DFT results

## perovskite InCrO3
r2SCAN results
conventional cell volume (Z = 4): 209.6 Å³

## SiGe (#146)
r2SCAN results
unit cell volume (hexagonal axes): 469.6 Å³
number of atoms in the cell: 24

## CaCu5-type ThFe5
r2SCAN results
unit cell volume (Z = 1): 91.56 Å³

## GaSiO3 (#162)
r2SCAN+rVV10 results
conventional cell volume (Z = 2): 113.7 Å³
volume per atom: 11.37 Å³

## CuInGa (#131)
r2SCAN results
unit cell volume: 110.6 Å³
number of formula units Z: 2
volume per atom: 18.43 Å³

## NiB (#62)
PBEsol results
unit cell volume: 62.97 Å³
number of formula units Z: 4

## Ni6Co3S8 (Imm2)
r2SCAN results
conventional cell volume (34 atoms): 491.6 Å³
volume per atom: 14.46 Å³

## Mg2Sc6NO (#225)
HSE06 results
conventional cell volume (Z = 4): 725.5 Å³